C15 Laves phase BaPt2 by LDA → cell volume (Z = 8) 482.4 Å³, volume per atom 20.10 Å³
Cu2O3 (Fdd2) by GGA-PBEsol → cell volume (40 atoms) 389.8 Å³
AuCoP (F-43m) by HSE → cell volume (12 atoms) 188.8 Å³, volume per atom 15.73 Å³
FrBaF3 (Pm-3m) by r²SCAN → cell volume 130.6 Å³, number of formula units Z 1, volume per atom 26.12 Å³
NaHgOBr (Pmma) by GGA-PBE → cell volume (16 atoms) 398.1 Å³, volume per atom 24.88 Å³
CoAg7 (I4/mmm) by r²SCAN (remark: not the ground state) → cell volume (16 atoms) 267.3 Å³
Heusler Rh2MnSn (Fm-3m) by TPSS → cell volume 243.3 Å³, number of formula units Z 4, volume per atom 15.21 Å³
Ba2ZrTiO6 (Pmm2) by MACE-MPA-0+D3(BJ) (machine-learned potential) → cell volume 142.1 Å³, number of formula units Z 1
MoRh (Cmmm) by TM → cell volume (Z = 4) 117.3 Å³, volume per atom 14.66 Å³
Cr4N3 (I4/mmm) by SevenNet-0 (machine-learned potential) → cell volume 125.5 Å³, number of atoms in the cell 14
CsKMgSe2 (I-4m2) by optB88-vdW → cell volume 342.4 Å³, number of formula units Z 2, volume per atom 34.24 Å³
Fe6CoPd12 (R-3) by r²SCAN → cell volume (hexagonal axes, 57 atoms) 802.6 Å³
La11Cr4HfN20 (P4) by r²SCAN → cell volume (36 atoms) 536.8 Å³
Mg38O38S3 (P2) by r2SCAN+rVV10 → cell volume 782.1 Å³, number of formula units Z 1
CaNiC2 (Amm2) by GGA-PBE → cell volume 101.4 Å³, number of atoms in the cell 8
Cd2Al2S4Se (P-3m1) by vdW-DF-cx → cell volume 197.5 Å³, number of formula units Z 1
Li2SnF6 (P42/mnm) by r²SCAN → cell volume (18 atoms) 199.6 Å³
ScIn4N5 (I4/m) by GGA-PBEsol → cell volume 246.0 Å³, number of atoms in the cell 20
InAl2As3 (Imm2) by GGA-PBEsol → cell volume 294.1 Å³, number of atoms in the cell 12
L12 PtCu3 by r2SCAN-L → cell volume (Z = 1) 51.12 Å³
CrCu3 (Fm-3m) by vdW-DF-cx (remark: not the ground state) → cell volume (Z = 4) 194.0 Å³
Ba5Sb4O15 (P-3m1) by GGA-PBEsol → cell volume (24 atoms) 342.0 Å³
MgZn5S4Te2 (R3) by vdW-DF-cx → cell volume (hexagonal axes, Z = 3) 821.7 Å³, volume per atom 22.82 Å³
VPt2Ag (P4/mmm) by GGA-PBEsol → cell volume (4 atoms) 59.03 Å³
Pd3Ag3Sn2 (R-3m) by PET-OMat-S (machine-learned potential) → cell volume (hexagonal axes, 24 atoms) 431.9 Å³
MgInCl3 (Pm-3m) by rev-vdW-DF2 → cell volume (5 atoms) 122.6 Å³, volume per atom 24.52 Å³
Na4PdP2S8 (P-1) by r²SCAN → cell volume (15 atoms) 338.9 Å³, volume per atom 22.59 Å³
Tl2BaO2 (R-3m) by r2SCAN+rVV10 → cell volume (hexagonal axes, 15 atoms) 333.6 Å³, volume per atom 22.24 Å³
ordered Na0.5Li0.5AuF4 (C2/m) by r²SCAN → cell volume 339.0 Å³, number of atoms in the cell 24
Sc12Ni6Al (Im-3) by r2SCAN+rVV10 → cell volume 717.4 Å³, number of atoms in the cell 38
YZrZn (Cmcm) by r²SCAN → cell volume 272.4 Å³, number of atoms in the cell 12
cubic AlN (F-43m) by PW91 → cell volume 85.56 Å³, number of formula units Z 4, volume per atom 10.69 Å³